Simulation summary

Ga2AlAs3 in C222
functional: DFT (PBEsol)
unit cell volume: 547.0 Å³
number of formula units Z: 4
volume per atom: 22.79 Å³

rhombohedral Ag3KSSe3Zr in R3m
functional: DFT (PBEsol)
volume of the unit cell (hexagonal axes, 27 atoms): 746.9 Å³

orthorhombic IrV
functional: HSE12s
unit cell volume (8 atoms): 106.7 Å³

yavapaiite-type BaO8P2Zr
functional: r2SCAN meta-GGA
conventional cell volume: 360.8 Å³
number of atoms in the cell: 24
volume per atom: 15.03 Å³

triclinic NbO4Sb4Ta3 in P1
functional: WC
unit cell volume: 211.4 Å³
number of formula units Z: 1

tetragonal Ge2IrNi2W in P4mm
functional: PET-OMat-S (machine-learned potential)
cell volume: 82.33 Å³
number of atoms in the cell: 6

Sn2SiGe in P63mc
functional: DFT (PBEsol)
cell volume V: 221.0 Å³
number of atoms in the cell: 8
volume per atom: 27.62 Å³

monoclinic Ca3Li4N6Si2 in C2/m
functional: r2SCAN meta-GGA
conventional cell volume (30 atoms): 333.0 Å³
volume per atom: 11.10 Å³